Q: What does r2SCAN+U give for Ca₂FeO₆Ta (space group #14)?
A: The heat capacity at constant volume (50 K) is 24 J/(mol K), the heat capacity at constant volume (100 K) is 80 J/(mol K), the heat capacity at constant volume (200 K) is 159 J/(mol K), the heat capacity at constant volume (298 K) is 197 J/(mol K), the heat capacity at constant volume (600 K) is 233 J/(mol K) and the heat capacity at constant volume (1000 K) is 243 J/(mol K).

Q: What does r2SCAN+rVV10 give for Ba4GeI4 (space group C2/m)?
A: The heat capacity at constant volume (50 K) is 153.0 J/(mol K), the heat capacity at constant volume (100 K) is 201.6 J/(mol K), the heat capacity at constant volume (200 K) is 218.7 J/(mol K), the heat capacity at constant volume (298 K) is 221.4 J/(mol K), the heat capacity at constant volume (600 K) is 224.1 J/(mol K) and the heat capacity at constant volume (1000 K) is 224.1 J/(mol K).

Q: What does r2SCAN meta-GGA give for AgCuGa₂O₄ (space group #187)?
A: The heat capacity at constant volume (50 K) is 29.6 J/(mol K), the heat capacity at constant volume (100 K) is 68.8 J/(mol K), the heat capacity at constant volume (200 K) is 124.8 J/(mol K), the heat capacity at constant volume (298 K) is 156.0 J/(mol K), the heat capacity at constant volume (600 K) is 186.4 J/(mol K) and the heat capacity at constant volume (1000 K) is 194.4 J/(mol K).

Q: What does r2SCAN meta-GGA give for Ge₃N₄ (trigermanium tetranitride) (space group #220)?
A: The heat capacity at constant volume (50 K) is 9.8 J/(mol K), the heat capacity at constant volume (100 K) is 38.5 J/(mol K), the heat capacity at constant volume (200 K) is 84.0 J/(mol K), the heat capacity at constant volume (298 K) is 114.1 J/(mol K), the heat capacity at constant volume (600 K) is 153.3 J/(mol K) and the heat capacity at constant volume (1000 K) is 165.9 J/(mol K).

Task: estimate the r2SCAN+rVV10 result for Ba₄Se₆Zr (space group #167).
Answer: heat capacity at constant volume (50 K) 132 J/(mol K), heat capacity at constant volume (100 K) 219 J/(mol K), heat capacity at constant volume (200 K) 258 J/(mol K), heat capacity at constant volume (298 K) 267 J/(mol K), heat capacity at constant volume (600 K) 273 J/(mol K) and heat capacity at constant volume (1000 K) 274 J/(mol K)

Task: estimate the r2SCAN meta-GGA result for Al₂As₂Cs₂O₉ (space group #2).
Answer: heat capacity at constant volume (50 K) 82 J/(mol K), heat capacity at constant volume (100 K) 142 J/(mol K), heat capacity at constant volume (200 K) 222 J/(mol K), heat capacity at constant volume (298 K) 270 J/(mol K), heat capacity at constant volume (600 K) 336 J/(mol K) and heat capacity at constant volume (1000 K) 358 J/(mol K)

Q: What does r2SCAN meta-GGA give for EuCuTeO6 (space group P-31c)?
A: The heat capacity at constant volume (50 K) is 26.1 J/(mol K), the heat capacity at constant volume (100 K) is 67.5 J/(mol K), the heat capacity at constant volume (200 K) is 132.3 J/(mol K), the heat capacity at constant volume (298 K) is 169.2 J/(mol K), the heat capacity at constant volume (600 K) is 207.9 J/(mol K) and the heat capacity at constant volume (1000 K) is 217.8 J/(mol K).

Task: estimate the r2SCAN meta-GGA result for NaYS₂ (sodium yttrium sulfide) (space group #166).
Answer: heat capacity at constant volume (50 K) 21.2 J/(mol K), heat capacity at constant volume (100 K) 57.2 J/(mol K), heat capacity at constant volume (200 K) 84.8 J/(mol K), heat capacity at constant volume (298 K) 92.8 J/(mol K), heat capacity at constant volume (600 K) 98.0 J/(mol K) and heat capacity at constant volume (1000 K) 99.2 J/(mol K)

Task: estimate the r2SCAN meta-GGA result for K₂NiP₂ (space group #63).
Answer: heat capacity at constant volume (50 K) 41.5 J/(mol K), heat capacity at constant volume (100 K) 78.5 J/(mol K), heat capacity at constant volume (200 K) 106.0 J/(mol K), heat capacity at constant volume (298 K) 115.0 J/(mol K), heat capacity at constant volume (600 K) 122.0 J/(mol K) and heat capacity at constant volume (1000 K) 124.0 J/(mol K)

Task: estimate the r2SCAN+rVV10 result for CuKTe (space group #194).
Answer: heat capacity at constant volume (50 K) 34.8 J/(mol K), heat capacity at constant volume (100 K) 58.8 J/(mol K), heat capacity at constant volume (200 K) 70.2 J/(mol K), heat capacity at constant volume (298 K) 72.6 J/(mol K), heat capacity at constant volume (600 K) 74.4 J/(mol K) and heat capacity at constant volume (1000 K) 74.7 J/(mol K)

Q: What does r2SCAN meta-GGA give for InGeNbO6 (space group P42nm)?
A: The heat capacity at constant volume (50 K) is 18.9 J/(mol K), the heat capacity at constant volume (100 K) is 59.4 J/(mol K), the heat capacity at constant volume (200 K) is 127.8 J/(mol K), the heat capacity at constant volume (298 K) is 165.6 J/(mol K), the heat capacity at constant volume (600 K) is 206.1 J/(mol K) and the heat capacity at constant volume (1000 K) is 217.8 J/(mol K).

Q: What does r2SCAN meta-GGA give for Li₄N₃Ta (space group #73)?
A: The heat capacity at constant volume (50 K) is 12.0 J/(mol K), the heat capacity at constant volume (100 K) is 39.2 J/(mol K), the heat capacity at constant volume (200 K) is 102.4 J/(mol K), the heat capacity at constant volume (298 K) is 140.8 J/(mol K), the heat capacity at constant volume (600 K) is 180.8 J/(mol K) and the heat capacity at constant volume (1000 K) is 192.0 J/(mol K).

Q: What does r2SCAN meta-GGA give for calcium-ferrite-type CaGa2O4 (space group Pnma)?
A: The heat capacity at constant volume (50 K) is 10.5 J/(mol K), the heat capacity at constant volume (100 K) is 44.8 J/(mol K), the heat capacity at constant volume (200 K) is 104.3 J/(mol K), the heat capacity at constant volume (298 K) is 134.4 J/(mol K), the heat capacity at constant volume (600 K) is 162.4 J/(mol K) and the heat capacity at constant volume (1000 K) is 170.1 J/(mol K).

Q: What does r2SCAN+U give for CoGeTeO6 (space group P-31c)?
A: The heat capacity at constant volume (50 K) is 17.1 J/(mol K), the heat capacity at constant volume (100 K) is 54.0 J/(mol K), the heat capacity at constant volume (200 K) is 118.8 J/(mol K), the heat capacity at constant volume (298 K) is 159.3 J/(mol K), the heat capacity at constant volume (600 K) is 203.4 J/(mol K) and the heat capacity at constant volume (1000 K) is 216.9 J/(mol K).

Task: estimate the r2SCAN meta-GGA result for NASICON-type O₂₄P₆SrZr₄.
Answer: heat capacity at constant volume (50 K) 105 J/(mol K), heat capacity at constant volume (100 K) 248 J/(mol K), heat capacity at constant volume (200 K) 452 J/(mol K), heat capacity at constant volume (298 K) 574 J/(mol K), heat capacity at constant volume (600 K) 752 J/(mol K) and heat capacity at constant volume (1000 K) 822 J/(mol K)

Task: estimate the r2SCAN+U result for Ni5O8 (space group R-3m).
Answer: heat capacity at constant volume (50 K) 16 J/(mol K), heat capacity at constant volume (100 K) 60 J/(mol K), heat capacity at constant volume (200 K) 159 J/(mol K), heat capacity at constant volume (298 K) 224 J/(mol K), heat capacity at constant volume (600 K) 294 J/(mol K) and heat capacity at constant volume (1000 K) 312 J/(mol K)

Q: What does r2SCAN+U give for hexagonal caesium nickel fluoride (CsNiF3)?
A: The heat capacity at constant volume (50 K) is 34.0 J/(mol K), the heat capacity at constant volume (100 K) is 63.5 J/(mol K), the heat capacity at constant volume (200 K) is 97.5 J/(mol K), the heat capacity at constant volume (298 K) is 110.5 J/(mol K), the heat capacity at constant volume (600 K) is 121.0 J/(mol K) and the heat capacity at constant volume (1000 K) is 123.5 J/(mol K).

Task: estimate the r2SCAN meta-GGA result for BaHf₄O₂₄P₆ (space group #148).
Answer: heat capacity at constant volume (50 K) 112 J/(mol K), heat capacity at constant volume (100 K) 259 J/(mol K), heat capacity at constant volume (200 K) 455 J/(mol K), heat capacity at constant volume (298 K) 574 J/(mol K), heat capacity at constant volume (600 K) 752 J/(mol K) and heat capacity at constant volume (1000 K) 822 J/(mol K)

Q: What does r2SCAN meta-GGA give for Be₂S₃Zn (space group #43)?
A: The heat capacity at constant volume (50 K) is 15.6 J/(mol K), the heat capacity at constant volume (100 K) is 46.2 J/(mol K), the heat capacity at constant volume (200 K) is 94.2 J/(mol K), the heat capacity at constant volume (298 K) is 118.2 J/(mol K), the heat capacity at constant volume (600 K) is 140.4 J/(mol K) and the heat capacity at constant volume (1000 K) is 146.4 J/(mol K).

Q: What does r2SCAN meta-GGA give for AlInN₂ (space group #26)?
A: The heat capacity at constant volume (50 K) is 9.2 J/(mol K), the heat capacity at constant volume (100 K) is 24.4 J/(mol K), the heat capacity at constant volume (200 K) is 50.8 J/(mol K), the heat capacity at constant volume (298 K) is 69.2 J/(mol K), the heat capacity at constant volume (600 K) is 90.0 J/(mol K) and the heat capacity at constant volume (1000 K) is 96.0 J/(mol K).

Task: estimate the r2SCAN meta-GGA result for CaPtSb (space group #62).
Answer: heat capacity at constant volume (50 K) 30.6 J/(mol K), heat capacity at constant volume (100 K) 55.8 J/(mol K), heat capacity at constant volume (200 K) 69.0 J/(mol K), heat capacity at constant volume (298 K) 72.0 J/(mol K), heat capacity at constant volume (600 K) 74.1 J/(mol K) and heat capacity at constant volume (1000 K) 74.7 J/(mol K)

Task: estimate the r2SCAN meta-GGA result for Gd3CuSnS7 (space group P63).
Answer: heat capacity at constant volume (50 K) 86 J/(mol K), heat capacity at constant volume (100 K) 174 J/(mol K), heat capacity at constant volume (200 K) 251 J/(mol K), heat capacity at constant volume (298 K) 275 J/(mol K), heat capacity at constant volume (600 K) 293 J/(mol K) and heat capacity at constant volume (1000 K) 296 J/(mol K)

Task: estimate the r2SCAN meta-GGA result for Bi₄MgO₉ (space group #13).
Answer: heat capacity at constant volume (50 K) 69 J/(mol K), heat capacity at constant volume (100 K) 141 J/(mol K), heat capacity at constant volume (200 K) 237 J/(mol K), heat capacity at constant volume (298 K) 284 J/(mol K), heat capacity at constant volume (600 K) 330 J/(mol K) and heat capacity at constant volume (1000 K) 342 J/(mol K)

Task: estimate the r2SCAN meta-GGA result for double perovskite GeLa₂MgO₆.
Answer: heat capacity at constant volume (50 K) 32 J/(mol K), heat capacity at constant volume (100 K) 81 J/(mol K), heat capacity at constant volume (200 K) 156 J/(mol K), heat capacity at constant volume (298 K) 194 J/(mol K), heat capacity at constant volume (600 K) 233 J/(mol K) and heat capacity at constant volume (1000 K) 243 J/(mol K)

Q: What does r2SCAN meta-GGA give for Al₅O₈ (space group #186)?
A: The heat capacity at constant volume (50 K) is 8 J/(mol K), the heat capacity at constant volume (100 K) is 47 J/(mol K), the heat capacity at constant volume (200 K) is 148 J/(mol K), the heat capacity at constant volume (298 K) is 216 J/(mol K), the heat capacity at constant volume (600 K) is 290 J/(mol K) and the heat capacity at constant volume (1000 K) is 311 J/(mol K).

Task: estimate the r2SCAN meta-GGA result for O₆SeSrV (space group #163).
Answer: heat capacity at constant volume (50 K) 26.1 J/(mol K), heat capacity at constant volume (100 K) 64.8 J/(mol K), heat capacity at constant volume (200 K) 126.9 J/(mol K), heat capacity at constant volume (298 K) 164.7 J/(mol K), heat capacity at constant volume (600 K) 206.1 J/(mol K) and heat capacity at constant volume (1000 K) 216.9 J/(mol K)

Task: estimate the r2SCAN+U result for Ga₂O₉V₄ (space group #15).
Answer: heat capacity at constant volume (50 K) 20 J/(mol K), heat capacity at constant volume (100 K) 87 J/(mol K), heat capacity at constant volume (200 K) 212 J/(mol K), heat capacity at constant volume (298 K) 280 J/(mol K), heat capacity at constant volume (600 K) 345 J/(mol K) and heat capacity at constant volume (1000 K) 363 J/(mol K)

Q: What does r2SCAN+U give for BaCo₂O₈P₂ (space group #148)?
A: The heat capacity at constant volume (50 K) is 38 J/(mol K), the heat capacity at constant volume (100 K) is 96 J/(mol K), the heat capacity at constant volume (200 K) is 177 J/(mol K), the heat capacity at constant volume (298 K) is 222 J/(mol K), the heat capacity at constant volume (600 K) is 286 J/(mol K) and the heat capacity at constant volume (1000 K) is 308 J/(mol K).

Task: estimate the r2SCAN+rVV10 result for CdGa₄Sb₄Se (space group #160).
Answer: heat capacity at constant volume (50 K) 95 J/(mol K), heat capacity at constant volume (100 K) 173 J/(mol K), heat capacity at constant volume (200 K) 225 J/(mol K), heat capacity at constant volume (298 K) 238 J/(mol K), heat capacity at constant volume (600 K) 246 J/(mol K) and heat capacity at constant volume (1000 K) 248 J/(mol K)

Task: estimate the r2SCAN meta-GGA result for Sc3BO6 (space group Cmc21).
Answer: heat capacity at constant volume (50 K) 10 J/(mol K), heat capacity at constant volume (100 K) 48 J/(mol K), heat capacity at constant volume (200 K) 124 J/(mol K), heat capacity at constant volume (298 K) 169 J/(mol K), heat capacity at constant volume (600 K) 223 J/(mol K) and heat capacity at constant volume (1000 K) 239 J/(mol K)

Task: estimate the r2SCAN+rVV10 result for S₅SeSr₆ (space group #12).
Answer: heat capacity at constant volume (50 K) 90 J/(mol K), heat capacity at constant volume (100 K) 199 J/(mol K), heat capacity at constant volume (200 K) 268 J/(mol K), heat capacity at constant volume (298 K) 284 J/(mol K), heat capacity at constant volume (600 K) 295 J/(mol K) and heat capacity at constant volume (1000 K) 298 J/(mol K)

Task: estimate the r2SCAN meta-GGA result for Ba3Ga3TaSi2O14 (space group P321).
Answer: heat capacity at constant volume (50 K) 87 J/(mol K), heat capacity at constant volume (100 K) 200 J/(mol K), heat capacity at constant volume (200 K) 340 J/(mol K), heat capacity at constant volume (298 K) 423 J/(mol K), heat capacity at constant volume (600 K) 520 J/(mol K) and heat capacity at constant volume (1000 K) 552 J/(mol K)